1. Cu3RuSc4 (P4/mmm, #123): r²SCAN unscreened Drude plasma energy 5.01 eV, lowest-energy plasmon 13.33 eV, Q_LSP (−ε′/ε″) at 633 nm 0.07, solar absorptance of an opaque sample 43 %, light transmittance τ_v of a 10 nm layer 37 %, width of the energy range where the principal components of Re ε differ in sign 0.00 eV
2. Mo3Pt2Rh3 (Pmmm, #47): r²SCAN unscreened Drude plasma energy 4.48 eV, lowest of the three principal unscreened plasma energies 4.25 eV, Q_LSP (−ε′/ε″) at 633 nm 0.22, solar absorptance of an opaque sample 29 %, light transmittance τ_v of a 10 nm layer 9 %, width of the energy range where the principal components of Re ε differ in sign 0.00 eV
3. La4Ni2Pd5 (P2/m, #10): r²SCAN unscreened Drude plasma energy 2.77 eV, lowest of the three principal unscreened plasma energies 2.66 eV, lowest-energy plasmon 10.54 eV, solar absorptance of an opaque sample 48 %, light transmittance τ_v of a 10 nm layer 28 %, width of the energy range where the principal components of Re ε differ in sign 0.00 eV
4. AgCd (Pm-3m): r²SCAN unscreened Drude plasma energy 9.31 eV, lowest-energy plasmon 6.94 eV, Q_LSP (−ε′/ε″) at 633 nm 0.64, solar absorptance of an opaque sample 18 %, light transmittance τ_v of a 10 nm layer 30 %, absorptive part ε_2 of the interband dielectric function averaged from 800 to 2500 nm 0.25
5. Ba2GaIn4Sn3 (P-4m2, #115): r²SCAN unscreened Drude plasma energy 4.63 eV, lowest of the three principal unscreened plasma energies 1.22 eV, lowest-energy plasmon 10.82 eV, solar absorptance of an opaque sample 38 %, light transmittance τ_v of a 10 nm layer 17 %, width of the energy range where the principal components of Re ε differ in sign 0.26 eV
6. W2CoPt (I4/mmm): r²SCAN unscreened Drude plasma energy 5.31 eV, lowest of the three principal unscreened plasma energies 4.00 eV, lowest-energy plasmon 15.56 eV, Q_LSP (−ε′/ε″) at 633 nm 0.16, solar absorptance of an opaque sample 35 %, light transmittance τ_v of a 10 nm layer 17 %
7. HoNi2Ge2 (I4/mmm): r²SCAN unscreened Drude plasma energy 5.00 eV, lowest of the three principal unscreened plasma energies 4.49 eV, Q_LSP (−ε′/ε″) at 633 nm 0.05, solar absorptance of an opaque sample 44 %, light transmittance τ_v of a 10 nm layer 40 %, absorptive part ε_2 of the interband dielectric function averaged from 800 to 2500 nm 24
8. LaPd4Sb2 (P42/mnm, #136): r²SCAN unscreened Drude plasma energy 3.52 eV, lowest of the three principal unscreened plasma energies 2.84 eV, lowest-energy plasmon 12.83 eV, Q_LSP (−ε′/ε″) at 633 nm 0.16, solar absorptance of an opaque sample 44 %, light transmittance τ_v of a 10 nm layer 30 %
9. AlCu2Yb2 (Immm, #71): r²SCAN unscreened Drude plasma energy 3.57 eV, lowest of the three principal unscreened plasma energies 3.27 eV, lowest-energy plasmon 13.33 eV, Q_LSP (−ε′/ε″) at 633 nm 0.86, solar absorptance of an opaque sample 30 %, light transmittance τ_v of a 10 nm layer 30 %
10. Mg2Pd7Sb2 (Imm2, #44): r²SCAN unscreened Drude plasma energy 4.47 eV, lowest of the three principal unscreened plasma energies 3.90 eV, Q_LSP (−ε′/ε″) at 633 nm 0.41, solar absorptance of an opaque sample 38 %, light transmittance τ_v of a 10 nm layer 31 %, width of the energy range where the principal components of Re ε differ in sign 0.00 eV
11. Ga2NiTa6 (P-62m, #189): r²SCAN unscreened Drude plasma energy 3.08 eV, lowest of the three principal unscreened plasma energies 1.67 eV, lowest-energy plasmon 20.35 eV, solar absorptance of an opaque sample 43 %, light transmittance τ_v of a 10 nm layer 19 %, width of the energy range where the principal components of Re ε differ in sign 0.00 eV
12. Cu5MgZn2 (P4/mmm, #123): r²SCAN unscreened Drude plasma energy 8.69 eV, lowest-energy plasmon 12.90 eV, Q_LSP (−ε′/ε″) at 633 nm 6.2, solar absorptance of an opaque sample 17 %, light transmittance τ_v of a 10 nm layer 60 %, width of the energy range where the principal components of Re ε differ in sign 0.00 eV